Zn3MnVN4 [C2, No. 5] | DFT-r2SCAN | unit cell volume (Z = 16) 1724 Å³
LiThHg2 [Fm-3m] | DFT-r2SCAN | unit-cell volume 384.3 Å³ | number of formula units Z 4
In2Al [Immm, No. 71] | DFT-r2SCAN | unit-cell volume (6 atoms) 138.9 Å³ | volume per atom 23.15 Å³
In2CS [I-42d, No. 122] | HSEsol | unit cell volume 321.5 Å³ | number of atoms in the cell 16